Simulation summary

crystal	symmetry	case	functional	lattice thermal conductivity within one 100 nm grain (a) [W/(m K)]	lattice thermal conductivity within one 100 nm grain (b) [W/(m K)]	lattice thermal conductivity within one 100 nm grain (c) [W/(m K)]
W2O3(PO4)2	Pnma, No. 62	evaluated at temperature T = 300 K	r²SCAN	1.3	4.2	1.7